Crystal, Space group, Method, Remark, Result
Y4Ga2Sn5, P2/m, r²SCAN, -, states at the Fermi level per eV per atom of its element (Y 4d) 0.38; states at the Fermi level per eV per atom of its element (Ga 4s) 0.014; states at the Fermi level per eV per atom of its element (Ga 4p) 0.092; states at the Fermi level per eV per atom of its element (Sn 5s) 0.030; states at the Fermi level per eV per atom of its element (Sn 5p) 0.15
HfZrBiP, P63mc, r²SCAN, -, calculated band gap 0.00 eV
magnesium nickel boride Mg₃Ni₂₀B₆, "Fm3̄m, no. 225", r²SCAN, -, unscreened plasma energy of free electrons 2.11 eV; lowest plasmon 12.76 eV; plasmonic quality −ε1/ε2 at 633 nm 0.48; sunlight absorbed by an opaque piece 37 %; daylight through a 10 nm film 29 %; mean interband ε2 from 800 to 2500 nm 61
intermetallic Y₃Pt₂CuAl₃, "P6̄2m, no. 189", MACE-MPA-0 (machine-learned potential), without LO-TO splitting, highest zone-center phonon frequency 245 cm⁻¹